compound	Sommerfeld coefficient (measured) [mJ/(mol K²)]
CeAl2 (cubic Laves)	140
CeAl2 (Fd-3m, MgCu2 type, low-temperature value, zero field)	120
BiPd (monoclinic)	4.5
Co	5
ThNi4.5Al0.5 (polycrystal)	22
Sn	1.8
Fe (α, bcc)	5
ScB2	2.2